We ran the study of a defect in HSE06 (with r2SCAN's lattice and size correction) on Ge_Sb in BaSb2Se4 in P21/c and found that its HSE06 defect acceptor level above the VBM is 0.66 eV, its distance of the deepest charge transition level from the closer band edge, calculated with HSE06 is 0.66 eV and its ionisation energy of the Ge donor (E_CBM − ED) from HSE06 is 1.14 eV.